Simulation summary

HSE06+D3 predicts that AlBr2I (P-1) has a minimum optical phonon frequency ω_min at the Γ point (imaginary modes negative) of 18.52 cm^-1.
r²SCAN+rVV10 predicts that a VN(100)/PdAs2(100) stack has a separation work of 1.42 J m⁻², a minimum interfacial distance of 2.53 Å and a work function of the film minus that of the substrate of -1.61 eV.
r2SCAN gives Pd7InSi2 (I4/mmm) a plasma frequency ω_p of 4.79 eV, a root-mean-square Fermi velocity of 6.69 ×10⁵ m/s, a ρ_0λ product of 15.5 ×10⁻¹⁶ Ω m², an ω_p,min of 4.62 eV, a largest intraband plasma frequency of 5.12 eV and a product of resistivity and electron mean free path along the most favourable axis of 13.2 ×10⁻¹⁶ Ω m².
r²SCAN+U predicts that SrY3Fe4O12 (Pm) has a shear modulus G of 83.1 GPa, a Young's modulus (Y) of 216 GPa, a ν of 0.30, a theoretical density of 5.62 g/cm³, a bulk modulus of 182 GPa and a universal anisotropy index (5G_V/G_R + K_V/K_R − 6) of 0.15.
PBEsol gives the (001) surface of Pt2Ni (I4/mmm) (16.5 Å film) a work function φ of 5.68 eV.
r2SCAN gives Au5Zn2In (Cmmm) an absorption cross section per unit volume of a small sphere in water from 400 to 700 nm of 16 μm²/μm³ and an absorption cross section per unit volume of a small sphere in water from 700 to 1350 nm of 2.7 μm²/μm³.
r2SCAN gives PbPdF4 (I4/mcm) (temperature: 300 K) an upper cut-off frequency enclosing 50% of the integrated spectral thermal conductivity κ(ω) for 100 nm grains of 46 cm^-1 and an upper cut-off frequency enclosing 90% of the integrated spectral thermal conductivity κ(ω) for 100 nm grains of 221 cm^-1.
r²SCAN+rVV10 gives HgIn2NpBr6 (R3) an absolute local spin moment on Np including SOC of 2.84 μ_B.